amorphous Si66Mg19P15 oxide; r2SCAN with HSE06's shift (remark: a learned potential made the glass); calculated Eg (Tauc): 7.11 eV; n at 633 nm: 1.493
Sr8Co8O23 (Fmm2); r2SCAN+U; calculated band-gap energy: 0.00 eV